Simulation summary

monoclinic BaO8TeV2 [C2/m] | DFT (r2SCAN) | mean Bader basin volume (Ba): 26.0 Å³ | mean Bader basin volume (V): 7.8 Å³ | mean Bader basin volume (Te): 13.2 Å³ | mean Bader basin volume (O): 17.4 Å³
orthorhombic Cr2IrRu5 [Amm2] | DFT (r2SCAN) | mean Bader basin volume (Cr): 9.4 Å³ | mean Bader basin volume (Ru): 14.5 Å³ | mean Bader basin volume (Ir): 16.6 Å³
orthorhombic Br2OOs [Immm] | r2SCAN+rVV10 | mean Bader basin volume (Os): 14.4 Å³ | mean Bader basin volume (O): 12.4 Å³ | mean Bader basin volume (Br): 28.1 Å³
MgHfZn4 [P6/mmm] | DFT (r2SCAN) | mean Bader basin volume (Mg): 6.5 Å³ | mean Bader basin volume (Hf): 15.6 Å³ | mean Bader basin volume (Zn): 19.3 Å³
tetragonal Ga2TaZn [I-4m2] | DFT (r2SCAN) | mean Bader basin volume (Ta): 16.2 Å³ | mean Bader basin volume (Zn): 14.0 Å³ | mean Bader basin volume (Ga): 15.8 Å³
rhombohedral Ba8FRh3 [R-3m] | r2SCAN+rVV10 | mean Bader basin volume (Ba): 43.3 Å³ | mean Bader basin volume (Rh): 39.2 Å³ | mean Bader basin volume (F): 17.5 Å³
triclinic C6H12BO4N2Br [P1] | r2SCAN+rVV10 | mean Bader basin volume (C): 7.3 Å³ | mean Bader basin volume (H): 5.5 Å³ | mean Bader basin volume (B): 1.2 Å³ | mean Bader basin volume (O): 15.3 Å³ | mean Bader basin volume (N): 17.5 Å³ | mean Bader basin volume (Br): 44.3 Å³
ZnIn4 [I4/mmm] | DFT (r2SCAN) | mean Bader basin volume (Zn): 18.2 Å³ | mean Bader basin volume (In): 25.3 Å³
monoclinic CaMn3O13P3 [P21/m] | r2SCAN+U | mean Bader basin volume (Ca): 12.2 Å³ | mean Bader basin volume (Mn): 8.4 Å³ | mean Bader basin volume (P): 2.8 Å³ | mean Bader basin volume (O): 14.4 Å³
C10H8O2 [P21] | r2SCAN+rVV10 | mean Bader basin volume (C): 9.8 Å³ | mean Bader basin volume (H): 6.4 Å³ | mean Bader basin volume (O): 15.5 Å³
orthorhombic C11H16O3 [C2221] | r2SCAN+rVV10 | mean Bader basin volume (C): 7.2 Å³ | mean Bader basin volume (H): 6.3 Å³ | mean Bader basin volume (O): 15.2 Å³
monoclinic C2CoNd [Cc] | DFT (r2SCAN) | mean Bader basin volume (Nd): 17.3 Å³ | mean Bader basin volume (Co): 12.8 Å³ | mean Bader basin volume (C): 10.8 Å³
Ca2LaPaN4 [P2/m] | DFT (r2SCAN) | mean Bader basin volume (Ca): 13.0 Å³ | mean Bader basin volume (La): 18.9 Å³ | mean Bader basin volume (Pa): 17.1 Å³ | mean Bader basin volume (N): 17.1 Å³
orthorhombic AlBa2NpTe5 [Cmc21] | r2SCAN+rVV10 | mean Bader basin volume (Ba): 28.5 Å³ | mean Bader basin volume (Al): 9.1 Å³ | mean Bader basin volume (Np): 23.9 Å³ | mean Bader basin volume (Te): 47.1 Å³
tetragonal Br2Cl2Cs2Eu [I4/mmm] | r2SCAN+rVV10 | mean Bader basin volume (Cs): 40.9 Å³ | mean Bader basin volume (Eu): 19.5 Å³ | mean Bader basin volume (Br): 48.0 Å³ | mean Bader basin volume (Cl): 33.5 Å³
trigonal K2O3Te [P-3] | DFT (r2SCAN) | mean Bader basin volume (K): 20.0 Å³ | mean Bader basin volume (Te): 23.4 Å³ | mean Bader basin volume (O): 19.2 Å³